{"formula": "tetragonal scandium iron iridium boride Sc2FeIr5B2", "sg": "P4/mbm", "xc": "PBE", "cell volume (Z = 2) [Å³]": 270.0}
{"formula": "trigonal indium aluminum antimonide InAlSb2", "sg": "P3m1", "xc": "PBEsol", "remark": "doubtful", "cell volume [Å³]": 126.2, "number of atoms in the cell": 4}